Computed values

formula	space group	functional	result
Y₂Pd₄Ga₅	Fmmm	r2SCAN	average partial charge on yttrium by Bader partitioning 1.76 e; average partial charge on palladium by Bader partitioning -0.92 e; average partial charge on gallium by Bader partitioning 0.03 e
CuRuAl2	P4/mmm	r2SCAN	DOS near EF (about ±0.4 eV) 0.417 states/eV per atom